DFT results

| crystal | space group | theory | cohesive energy missed by the RPA [eV atom⁻¹] |
|---|---|---|---|
| rock-salt NaF | Fm-3m | derived from diffusion Monte Carlo on cohesion (with LDA's fixed nodes) and from the RPA on formation and cohesion (on r²SCAN's orbitals) | 0.16 |